DFT (PBEsol) predicts that V$_{2}$TiC$_{2}$ in R$\bar{3}$m has a unit cell volume (hexagonal axes) of 155.3 Å³ and a number of atoms in the cell of 15. r2SCAN meta-GGA gives magnesium gallium selenide in Cmcm a unit cell volume of 582.4 Å³ and a number of atoms in the cell of 28. DFT (PBE) predicts that TiTa in Cmmm has a unit cell volume (Z = 2) of 70.79 Å³. DFT (PBEsol) gives Ti3WSi4 in Pm a unit cell volume of 114.5 Å³, a number of atoms in the cell of 8 and a volume per atom of 14.31 Å³. HSE03+SOC predicts that CuRhTi$_{4}$ in Cmmm has a unit cell volume (Z = 2) of 182.3 Å³. MS0 predicts that AgInTe2 in R3m has a unit cell volume (hexagonal axes) of 400.8 Å³ and a number of formula units Z of 3. HSE06 hybrid DFT predicts that GaAl2BAs4 in P3m1 has a unit cell volume of 164.7 Å³, a number of atoms in the cell of 8 and a volume per atom of 20.59 Å³. r2SCAN+rVV10 predicts that PtTeCl in P2$_{1}$/c has a unit cell volume of 299.8 Å³, a number of atoms in the cell of 12 and a volume per atom of 24.98 Å³. DFT (PBE) gives In$_{4}$PN$_{3}$ in P$\bar{4}$3m a unit cell volume (8 atoms) of 146.4 Å³. r2SCAN meta-GGA predicts that silver copper sulfide in Cmcm has a unit cell volume (12 atoms) of 220.0 Å³ and a volume per atom of 18.33 Å³. HSE06 hybrid DFT predicts that Cu$_{5}$O$_{4}$F in P1 has a unit cell volume of 223.4 Å³ and a number of formula units Z of 2. DFT (PBE) gives titanium monoboride in Pnma a unit cell volume (Z = 4) of 85.57 Å³. r2SCAN+rVV10 predicts that Ag$_{2}$BaSiS$_{4}$ in I$\bar{4}$2m has a unit cell volume of 361.9 Å³, a number of formula units Z of 2 and a volume per atom of 22.62 Å³. r2SCAN meta-GGA predicts that Cd$_{3}$ZnMn$_{3}$Sc$_{2}$ in Cm has a unit cell volume (18 atoms) of 293.1 Å³. r2SCAN meta-GGA predicts that Rh$_{5}$BF$_{18}$ in P$\bar{1}$ has a unit cell volume of 559.2 Å³ and a number of atoms in the cell of 48. DFT (PBE) predicts that In4N3Sb in Pmm2 has a unit cell volume (8 atoms) of 156.8 Å³. r2SCAN meta-GGA gives Al4PAs2Sb in Pmm2 a unit cell volume (8 atoms) of 189.8 Å³. BEEF-vdW gives YGa in Cmcm a unit cell volume (8 atoms) of 193.2 Å³ and a volume per atom of 24.15 Å³. MACE-MPA-0+D3(BJ) (machine-learned potential) gives NbTaO$_{5}$ in C2/m a unit cell volume of 397.2 Å³ and a number of formula units Z of 4. DFT (PBEsol) predicts that Bi$_{4}$ZnMgSr$_{2}$ in I$\bar{4}$m2 has a unit cell volume of 473.0 Å³ and a number of atoms in the cell of 16. r2SCAN meta-GGA gives Mg$_{3}$Mn$_{5}$O$_{16}$B$_{4}$ in P1 a unit cell volume (Z = 1) of 275.2 Å³ and a volume per atom of 9.830 Å³. PBE+D4 predicts that monazite-type BiPO4 in P21/c has a unit cell volume (Z = 4) of 302.8 Å³. DFT-LDA predicts that SnCu$_{2}$Ag$_{2}$ in I4mm (remark: doubtful: it relaxed to a cell whose proportions differ from the given one's by over 8%) has a unit cell volume (10 atoms) of 154.9 Å³ and a volume per atom of 15.49 Å³. r2SCAN+rVV10 gives ZrTiSe4 in P2/m a unit cell volume of 143.5 Å³, a number of formula units Z of 1 and a volume per atom of 23.91 Å³. DFT (PBE) gives Ba2SmInTe5 in Cmc21 a unit cell volume (Z = 4) of 1358 Å³. DFT (PBEsol) predicts that SnSiGe$_{2}$ in R3m has a unit cell volume (hexagonal axes) of 297.1 Å³ and a number of formula units Z of 3. PET-OMat-S+D3(BJ) (machine-learned potential) predicts that HfVSnS6 in Cm has a unit cell volume (Z = 2) of 364.6 Å³. HSE06 hybrid DFT gives gadolinium aluminate in R$\bar{3}$c a unit cell volume (hexagonal axes) of 308.0 Å³ and a number of atoms in the cell of 30. DFT (PBEsol) predicts that ordered GaSb$_{0.5}$As$_{0.5}$ in P$\bar{6}$m2 has a unit cell volume of 253.4 Å³ and a number of atoms in the cell of 12. rev-vdW-DF2 gives ZnCd$_{6}$S$_{7}$ in R3m a unit cell volume (hexagonal axes, 42 atoms) of 1053 Å³. r2SCAN meta-GGA predicts that Al$_{11}$Ni$_{11}$Ti$_{10}$Li$_{7}$ in Pmm2 has a unit cell volume of 510.9 Å³, a number of formula units Z of 1 and a volume per atom of 13.10 Å³. DFT (PBEsol) gives MnScNS in P4/mmm a unit cell volume (Z = 1) of 52.15 Å³.